Calculated properties

* ordered Zr3In0.5Ga0.5 (space group #200): r2SCAN shear modulus of elasticity 54.2 GPa, tensile modulus 138 GPa, ν 0.27, crystallographic density D_x 7.02 g cm⁻³, hydrostatic bulk modulus 102 GPa, elastic anisotropy (universal index) 0.18
* Bi4V2O11 (space group #8): r2SCAN shear modulus of elasticity 29.6 GPa, tensile modulus 74.6 GPa, ν 0.26, crystallographic density D_x 7.64 g cm⁻³, hydrostatic bulk modulus 48.7 GPa, elastic anisotropy (universal index) 1.3
* Ca6Bi2S9 (space group #162): r2SCAN+rVV10 shear modulus of elasticity 37 GPa, tensile modulus 92 GPa
* CaLaRh (space group #166): r2SCAN+rVV10 shear modulus of elasticity 10.5 GPa, tensile modulus 28.1 GPa, ν 0.34, crystallographic density D_x 4.99 g cm⁻³, hydrostatic bulk modulus 26.5 GPa, elastic anisotropy (universal index) 0.93
* α-Ca3N2: r2SCAN shear modulus of elasticity 36.1 GPa, tensile modulus 93.0 GPa, ν 0.29, crystallographic density D_x 2.66 g cm⁻³, hydrostatic bulk modulus 72.8 GPa, elastic anisotropy (universal index) 0.00 [expt.: density 2.63 g/cm³ (cubic, X-ray)]
* Ba5Ag2Sn (space group #140): r2SCAN shear modulus of elasticity 8.7 GPa, tensile modulus 22.7 GPa, ν 0.31, crystallographic density D_x 5.15 g cm⁻³, hydrostatic bulk modulus 19.7 GPa, elastic anisotropy (universal index) 0.26
* B-V2O5: r2SCAN+U shear modulus of elasticity 65.4 GPa, tensile modulus 169 GPa
* MgAg5 (space group #155): r2SCAN shear modulus of elasticity 28.5 GPa, tensile modulus 77.5 GPa, ν 0.36, crystallographic density D_x 8.96 g cm⁻³, hydrostatic bulk modulus 92.8 GPa, elastic anisotropy (universal index) 0.48